| formula | space group | functional | result |
|---|---|---|---|
| NiCo2Ge2 | P4/mbm | MACE-MPA-0 (machine-learned potential) | cell volume V (10 atoms) 122.0 Å³ |
| Mg3RhPd2Ga3 | P-62m | r2SCAN | cell volume 144.2 Å³; number of atoms in the cell 9 |
| Ca24Mg7CdO32 | Fmmm | r2SCAN0 | unit cell volume (256 atoms) 3241 Å³ |
| cobalt aluminate (CoAl2O4) | Fd-3m | MACE-MPA-0 (machine-learned potential) | cell volume 550.3 Å³; number of atoms in the cell 56; volume per atom 9.828 Å³ |
| CaBeSi2N4 | I-4 | r2SCAN+D4 | cell volume 163.9 Å³; number of atoms in the cell 16 |
| KCuO | I4/mmm | r2SCAN | cell volume 469.2 Å³; number of formula units Z 8 |
| Ag2SnSb | C2/m | r2SCAN | volume of the conventional unit cell 365.3 Å³; number of atoms in the cell 16 |
| FrInS2 | C2/c | optB86b-vdW | conventional cell volume 549.2 Å³; number of formula units Z 4; volume per atom 34.32 Å³ |
| Sc3Ni4Zn2 | C2/m | vdW-DF | cell volume V 281.8 Å³; number of atoms in the cell 18; volume per atom 15.66 Å³ |
| Li3TaSe2Te2 | Cmm2 | r2SCAN+D3(BJ) | volume of the unit cell (Z = 2) 505.6 Å³ |
| TiFeTe | F-43m | PBEsol | unit-cell volume 197.6 Å³; number of atoms in the cell 12 |
| SrIn2I4 | C2/m | PET-OMat-S+D3(BJ) (machine-learned potential) | volume of the conventional unit cell 576.8 Å³; number of atoms in the cell 14 |
| NaCoC | Cmce | r2SCAN | volume of the conventional unit cell (24 atoms) 337.2 Å³ |
| InAl3PAs3 | Cm | GFN1-xTB (tight binding) | unit cell volume 360.1 Å³; number of atoms in the cell 16; volume per atom 22.50 Å³ |
| zircon-type samarium chromate(V) | - | r2SCAN | cell volume V 338.4 Å³; number of atoms in the cell 24; volume per atom 14.10 Å³ |
| Sr3BiBr3 | Pm-3m | r2SCAN+SOC | cell volume V (7 atoms) 270.9 Å³ |
| Cs2PdBr4F2 | I4/mmm | r2SCAN+rVV10 | cell volume 539.5 Å³; number of formula units Z 2; volume per atom 29.97 Å³ |
| ordered CdS0.75Se0.25 | Pmn21 | PET-OMat-S (machine-learned potential) | volume of the unit cell (16 atoms) 433.0 Å³ |
| AgBiSiSe4 | I-4 | PET-OMAD-S (machine-learned potential) | unit cell volume 369.2 Å³; number of formula units Z 2 |
| Hf3Zr3AlPb | R-3 | SevenNet-l3i5 (machine-learned potential) | cell volume (hexagonal axes, Z = 6) 1033 Å³ |
| alpha-TiCr2 | - | PBEsol | volume of the conventional unit cell 311.5 Å³; number of formula units Z 8 |
| Cs3Ni3In5 | R-3m | r2SCAN+rVV10 | cell volume (hexagonal axes, 33 atoms) 1287 Å³ |
| marcasite-type osmium diphosphide | - | PET-MAD-S 1.6+D3(BJ) (machine-learned potential) | unit cell volume 86.78 Å³; number of formula units Z 2 |
| Ni2CoGa | P4/mmm | r2SCAN | unit cell volume 45.32 Å³; number of formula units Z 1 |